Computed values

| compound | space group | case | method | remark | result |
|---|---|---|---|---|---|
| Ta2MoB2 | P4/mbm, no. 127 | - | r²SCAN | - | Ta 5d orbital occupancy per atom 3.8; occupied Ta 5d band centre relative to EF -3.43 eV; Mo 4d orbital occupancy per atom 5.2; occupied Mo 4d band centre relative to EF -2.89 eV; B 2p orbital occupancy per atom 2.6; occupied B 2p band centre relative to EF -4.13 eV |
| BaSrCaFeSe6 | F-43m, no. 216 | - | vdW-DF-cx | - | net magnetic moment μ 0.26 μB per atom |
| C5H8BrCuF2NO2 | P21/m | - | r2SCAN+rVV10 | - | elastic shear modulus 7.5 GPa; Young's modulus of elasticity 20.6 GPa; Poisson's ratio 0.36; density 2.38 g/cm3; modulus of hydrostatic compression 23.3 GPa; A^U 19 |
| FeNi | C2/m | - | r²SCAN | - | 3d-projected local density of states at the Fermi level per eV per iron atom 0.67; 3d-projected local density of states at the Fermi level per eV per nickel atom 0.58 |
| HfNiPd6 | P4/mmm, no. 123 | - | r²SCAN | - | maximum sphere-projected spin moment 1.28 μ_B |
| La4CuO7 | C2/m | - | r²SCAN | - | net magnetic moment μ 0.00 μB per atom |
| monoclinic HfO2 | P21/c | Sc on Hf's site next to Sr on Hf's site | HSE06 | the host may rearrange around Sc_Hf–Sr_Hf(-1); the host may rearrange around Sr_Hf(0) | binding energy Eb (energy cost of separating the pair) for (Sc_Hf-Sr_Hf)′ from Sc_Hf′ + Sr_Hf^× 0.63 eV |
| La2CoSnO6 | C2/m | - | r2SCAN+U | - | electron effective mass for density of states calculations 18 m_e; effective conduction band density of states (300 K) 1.9e+21 cm⁻³; ΔE to next CB (same spin) 0.07 eV; effective mass (holes) 2.5 m_e; density-of-states mass md* for holes 2.9 m_e; valence-band effective DOS at room temperature 1.2e+20 cm⁻³ |
| AgNb3O8 | C2/c, no. 15 | - | TM | doubtful: it includes the strain energy of another functional's geometry | formation energy from the elements -2.39 eV per atom |
| LaPdGe3 | I4mm, no. 107 | - | r²SCAN | - | avg. Bader charge (La) 1.59 e; avg. Bader charge (Pd) -0.80 e; avg. Bader charge (Ge) -0.26 e |
| Cu4SnO4 | P42/nmc, no. 137 | - | r2SCAN+rVV10 | - | formation energy from the elements -0.64 eV per atom |
| Pt5Pd | P4/mmm, no. 123 | - | HSE06 | doubtful: it includes the strain energy of another functional's geometry | formation energy from the elements -0.01 eV per atom |